DFT results

orthorhombic Ba2Fe2O5 [#66]; r²SCAN+U; unit-cell volume (Z = 8): 1061 Å³; volume per atom: 14.74 Å³
orthorhombic Na2Ba4O [#21]; r²SCAN+rVV10; unit-cell volume (Z = 2): 695.7 Å³
monoclinic MnNb2Se6 [#12]; rVV10 (remark: not the ground state); unit-cell volume: 410.3 Å³; number of formula units Z: 2
monoclinic La2NiRhO6 [#14]; r²SCAN+U; unit-cell volume: 245.6 Å³; number of formula units Z: 2; volume per atom: 12.28 Å³
orthorhombic HTeO2F [#19]; r²SCAN+D4; unit-cell volume: 258.8 Å³; number of atoms in the cell: 20
Li3H3ICl2Br3 [Cm]; r2SCAN; unit-cell volume: 583.4 Å³; number of formula units Z: 2
Sc4RuAg3 [P4/mmm]; PBEsol; unit-cell volume (Z = 1): 147.4 Å³
tetragonal PbHgSeTe [#123]; PET-OMAD-S (machine-learned potential); unit-cell volume (Z = 1): 113.1 Å³; volume per atom: 28.27 Å³
rhombohedral LaYO2 [#166]; HSE06; unit-cell volume (hexagonal axes): 249.9 Å³; number of atoms in the cell: 12
trigonal Pb5SnSe6 [#164]; PET-MAD-S 1.6 (machine-learned potential); unit-cell volume (12 atoms): 351.2 Å³; volume per atom: 29.27 Å³
Ti3Pd2 [P4/mmm]; r2SCAN; unit-cell volume: 158.0 Å³; number of atoms in the cell: 10
YSc3HfZrO10 [Cm]; r2SCAN; unit-cell volume (32 atoms): 448.7 Å³
orthorhombic ordered BaHf0.5Zr0.5F6 [#21]; CHGNet 0.3.0 (machine-learned potential); unit-cell volume: 498.6 Å³; number of atoms in the cell: 32; volume per atom: 15.58 Å³
Nb7Sn [I4/mmm]; r2SCAN; unit-cell volume: 295.8 Å³; number of formula units Z: 2
Ni2CuAl3 [P3m1]; EAM (force field) (remark: doubtful: it relaxed to a cell whose proportions differ from the given one's by over 8%); unit-cell volume: 84.11 Å³; number of atoms in the cell: 6
Rb4Bi5Se10 [P-1]; r²SCAN+rVV10; unit-cell volume (Z = 1): 621.1 Å³